Task: estimate the r2SCAN+rVV10 result for amorphous Al2O3–MgO–SiO2 (33.3 mol% Al2O3, 53.3 mol% MgO, 13.3 mol% SiO2) (remark: a learned potential made the glass).
Answer: specific heat capacity in the harmonic approximation at 500 K 1.04 J/(g K) and specific heat capacity in the harmonic approximation at 600 K 1.09 J/(g K)

Task: estimate the r2SCAN+rVV10 result for Y2LaSe3 (P-3m1, No. 164).
Answer: mean Bader atomic volume of lanthanum 23.7 Å^3, mean Bader atomic volume of yttrium 16.0 Å^3 and mean Bader atomic volume of selenium 31.5 Å^3

Q: What does r2SCAN meta-GGA give for Al3AuRhNiZr3 (P-6, No. 174) (remark: metallic, and in good metals electrons carry most of the heat)?
A: The ratio of bulk modulus to shear modulus is 2.03, the longitudinal speed of sound is 5.70 km s⁻¹, the shear-wave speed cs is 3.11 km s⁻¹, the Debye sound velocity vD is 3.46 km s⁻¹, the Debye temperature θD is 400 K and the glass limit of κ_lat is 0.99 W/(m K).

Q: What does r2SCAN meta-GGA give for the 151Eu Mössbauer spectrum of Eu4B4O11F2 (C2/c, No. 15)?
A: The mean IS (vs. EuF3) is 0.4 mm/s.

Q: What does r2SCAN+U give for UCmO4 (R-3m, No. 166)?
A: The electron eff. mass (ab plane) is 7.1 m₀ and the conduction-band effective mass along c is 13 m₀.

Q: What does r2SCAN+rVV10 give for the P21/m MoTe2(001)/P63mc AlN(0001)A interface?
A: The shortest interatomic distance across the interface is 2.04 Å and the interface dipole barrier is 0.110 eV.

Task: estimate the r2SCAN meta-GGA result for Al8Rh5Ir (P2/m, No. 10) (+1.5% isotropic strain within the (001) plane).
Answer: computed bandgap 0.00 eV

Task: estimate the r2SCAN meta-GGA result for AlRu4Sc5 (P4/mmm, No. 123).
Answer: reflectance at 450 nm 42 %, reflectance at 550 nm 45 %, reflectance at 633 nm 41 % and reflectance at 650 nm 40 %

Task: estimate the r2SCAN+U+rVV10 result for TlMoHCl6 (P1).
Answer: magnetic moment per atom 0.00 Bohr magnetons per atom

Q: What does r2SCAN + SOC give for free carriers (electrons) in Ag4CaF6 (P1, No. 1) (remark: The undoped crystal's own electrons and holes change the coefficient by 10 μV/K or more up to 10¹⁸ per cm³ at 900 K, and the second set's often at heavier doping and lower temperature too. Those values hang on the gap, and on giving electrons and holes the same relaxation time. r2SCAN usually makes a gap too narrow. HSE06 gives these bands a gap of 2.35 eV)?
A: The thermopower at 600 K for a doping level of 1e+18 cm⁻³ is -512 μV/K, the thermopower at 600 K for a doping level of 1e+19 cm⁻³ is -316 μV/K and the thermopower at 600 K for a doping level of 1e+20 cm⁻³ is -138 μV/K.

Task: estimate the r2SCAN+rVV10 result for AuMgBiTe3 (P21/m, No. 11).
Answer: density of states at the Fermi level 0.26 per eV per atom

Q: What does HSE06 hybrid DFT give for Cl substituting for Te (next to 5 Ba and 1 Ca) in Ba3CaTe4 (Cmmm) (1 in 16) (remark: doubtful: it includes the strain energy of another functional's geometry)?
A: The substitution energy is -0.05 eV.